{"formula": "Mg3Ag2Zn4", "sg": "C2/m, no. 12", "xc": "r2SCAN", "4d orbital population per Ag atom (occupied states)": 9.9, "barycentre of the filled part of the Ag 4d band referenced to the Fermi energy [eV]": -5.72, "3d orbital population per Zn atom (occupied states)": 10, "barycentre of the filled part of the Zn 3d band referenced to the Fermi energy [eV]": -7.87}
{"formula": "Sc5TeSe5", "sg": "C2/m, no. 12", "xc": "r2SCAN", "ΔE_f [eV/atom]": -1.8}
{"formula": "Ti6CSb", "sg": "R-3", "xc": "MACE-MPA-0 (machine-learned potential)", "minimum optical phonon frequency ω_min at the Γ point (imaginary modes negative) [cm⁻¹]": 83.28}
{"formula": "Ce6Mg23P", "sg": "Fm-3m, no. 225", "xc": "r2SCAN", "wavelength of the dip in R(λ) [nm]": 530, "dip reflectivity R_dip [%]": 58}
{"formula": "tetragonal K2SnCl6", "case": "electrons in the conduction band", "xc": "HSE06 + spin-orbit coupling", "S at carrier concentration 1e+18 cm⁻³ and T = 900 K [μV K⁻¹]": -568, "S at carrier concentration 1e+19 cm⁻³ and T = 900 K [μV K⁻¹]": -371, "S at carrier concentration 1e+20 cm⁻³ and T = 900 K [μV K⁻¹]": -185}
{"formula": "TiNb (110) surface", "sg": "Pm-3m, no. 221", "case": "18.2 Å film", "xc": "HSE06", "workfunction [eV]": 4.6}
{"formula": "ScNiGa2", "sg": "Cmcm, no. 63", "case": "gallium–nickel anti-site defect pair, charge: 0", "xc": "r2SCAN", "energy required to interchange two atoms on nearby lattice sites [eV]": 1.24}
{"formula": "Sr2SnO2S2", "sg": "C2/m", "xc": "r2SCAN", "mean on-site force constant Φ_ii of Sr [N/m]": 108, "mean on-site force constant Φ_ii of Sn [N/m]": 286, "mean on-site force constant Φ_ii of O [N/m]": 178, "mean on-site force constant Φ_ii of S [N/m]": 84}
{"formula": "Mn4Co3", "sg": "R-3, no. 148", "xc": "PBEsol+DMFT at 600 K with a fixed double counting, paramagnetic", "DMFT bandgap E_g in the PM phase [eV]": 0.0, "largest instantaneous local magnetic moment along one axis from DMFT [Bohr magnetons]": 3.49, "DMFT long-time local moment along one axis in the paramagnetic state, maximum over sites [Bohr magnetons]": 3.27}
{"formula": "Cr0.75Ti0.25N", "sg": "Fm-3m", "case": "random alloy", "xc": "r2SCAN", "mixing enthalpy [meV per atom]": 40.7, "regular-solution coefficient of the mixing energy [eV per shared site]": 0.434, "D_calc [g/cc]": 5.95, "excess volume relative to Vegard's law [%]": 0.5}
{"formula": "In3AlSb4", "sg": "I-42m", "case": "Sb on In's site, site 4d at 0 0.5 0.25, in the growth that favours it most", "xc": "r²SCAN+rVV10 with HSE06 band edges", "remark": "further charges may be stable", "midgap formation energy [eV]": 1.26}
{"formula": "ZrSnSe3", "sg": "Pnma, no. 62", "xc": "r²SCAN+rVV10", "mean atoms-in-molecules (AIM) basin volume for Zr [Å^3]": 13.4, "mean atoms-in-molecules (AIM) basin volume for Sn [Å^3]": 26.5, "mean atoms-in-molecules (AIM) basin volume for Se [Å^3]": 31.9}
{"formula": "V5Ni", "sg": "Cmmm, no. 65", "xc": "N12", "V/N [Å^3/atom]": 12}
{"formula": "KCu2MoBr8", "sg": "P-1, no. 2", "xc": "r²SCAN+U+rVV10 shifted to the HSE06 gap", "zero-frequency electronic refractive index": 2.15, "ε_∞": 4.64, "real part of the complex refractive index at 589 nm": 2.09, "optical anisotropy Δn in the long-wavelength limit": 0.411, "birefringence at 589 nm": 0.656, "photon energy hν at the 1 per micron onset of direct absorption [eV]": 1.35}
{"formula": "Ho3AlC3 (102) surface", "sg": "Pmma, no. 51", "xc": "r2SCAN", "surface formation energy [J m⁻²]": 1.6}
{"formula": "PtP2O6", "sg": "Pmna", "xc": "r2SCAN", "remark": "without LO-TO splitting", "highest optical phonon frequency at Γ [cm⁻¹]": 1222}
{"formula": "LiTbO2", "sg": "Pnma", "case": "(011) surface, ending in O over Li, from the bulk band edges", "xc": "r2SCAN", "remark": "4f levels left out", "E_vac − E_CBM [eV]": 0.5}
{"formula": "Ba2TmRuO6", "sg": "Fm-3m, no. 225", "xc": "r2SCAN", "mean on-site force constant Φ_ii of Ba [N/m]": 93, "mean on-site force constant Φ_ii of Tm [N/m]": 260, "mean on-site force constant Φ_ii of Ru [N/m]": 555, "mean on-site force constant Φ_ii of O [N/m]": 171}
{"formula": "BaCdAlF7", "sg": "P2/c", "case": "ion: Mn2+", "xc": "r²SCAN+U, scaled to measurement", "E_em(Mn²⁺) from r²SCAN+U [eV]": 2.31}
{"formula": "MgCd4Te5", "sg": "I-4m2", "case": "Fe on Mg's site, in the growth that favours it most", "xc": "r²SCAN+rVV10 with HSE06 band edges", "formation energy E_f of the defect with charge +1 for a Fermi level at the top of the valence band [eV]": 0.00, "formation energy E_f of the defect with charge 0 for a Fermi level at the top of the valence band [eV]": 0.51, "formation energy E_f of the defect with charge -1 for a Fermi level at the top of the valence band [eV]": 2.30}
{"formula": "O66.67Zr16.67Si16.67 glass", "case": "B interstitial (B_i)", "xc": "HSE06", "remark": "this method missed its lab check; a learned potential made the glass", "spread (1σ) across sites of the vertical defect level above E_v for charge +2 to +3 [eV]": 0.84, "spread (1σ) across sites of the vertical defect level above E_v for charge +1 to +2 [eV]": 0.39}
{"formula": "RhVSe4", "sg": "Pmn21, no. 31", "xc": "HSE06", "theoretical bandgap energy [eV]": 0.0}
{"formula": "LaCoAsO6", "sg": "C2, no. 5", "xc": "r²SCAN+U", "elastic tensor component C44 [GPa]": 57.6, "elastic tensor component C55 [GPa]": 61.4, "elastic tensor component C66 [GPa]": 79.8, "elastic tensor component C15 [GPa]": 31.2, "elastic tensor component C25 [GPa]": -31.7, "elastic tensor component C35 [GPa]": 2.4}
{"formula": "RbClO3", "sg": "R3m, no. 160", "xc": "r2SCAN", "highest polar LO phonon frequency [cm⁻¹]": 1021}
{"formula": "C14H18CoN12O8", "sg": "P-1, no. 2", "xc": "r²SCAN+rVV10", "elastic tensor component C45 [GPa]": -6.4, "elastic tensor component C46 [GPa]": -1.2, "elastic tensor component C56 [GPa]": 2.7}
{"formula": "CrSb2S6", "sg": "C2/m, no. 12", "xc": "r²SCAN+rVV10", "(ρλ)_max (worst transport axis) [×10⁻¹⁶ Ω m²]": 948}
{"formula": "OsOF5", "sg": "Pnma, no. 62", "xc": "HSE06", "largest absolute integrated magnetization in any Os atomic sphere [Bohr magnetons]": 0.40, "largest absolute integrated magnetization in any O atomic sphere [Bohr magnetons]": 0.12}
{"formula": "BaSi2", "sg": "P4332, no. 212", "case": "+1% biaxial strain in the (111) plane", "xc": "SG4", "minimum optical phonon frequency ω_min at the Γ point (imaginary modes negative) [cm⁻¹]": 54.54}
{"formula": "BaSb2Se4", "sg": "P21/c", "case": "interstitial Sb", "xc": "r²SCAN+rVV10 with HSE06 band edges", "remark": "further charges may be stable", "E_ZPL (hole capture, initial charge +2) [eV]": 0.83, "E_rel (h⁺ capture at q = +2) [eV]": 0.56, "⟨ħω⟩ (h⁺ capture, initial q = +2) [meV]": 11, "Huang–Rhys factor (lower bound) for hole capture in the +2 charge state": 49.6, "classical energy barrier for hole capture by multiphonon emission at charge +2 [eV]": 0.03}
{"formula": "Y2MgCu2", "sg": "P4/mbm, no. 127", "case": "Cu hopping between interstitial positions, path: the easiest", "xc": "r²SCAN on a learned potential's paths", "E_mig [eV]": 0.42}
{"formula": "MgTe", "sg": "F-43m", "xc": "PBEsol, quasi-harmonic to first order", "direction-averaged linear CTE at room temperature from PBEsol [ppm/K]": 4.4, "mean linear CTE (300–1000 K, PBEsol) [ppm/K]": 5.1, "mode-averaged Grüneisen parameter at room temperature calculated with the PBEsol functional": 0.41, "PBEsol thermal pressure coefficient at room temperature [MPa/K]": 0.47}
{"formula": "Nb2Cr", "sg": "I4/mmm, no. 139", "xc": "r2SCAN", "cell length a [Å]": 3.124, "lattice parameter c [Å]": 9.734}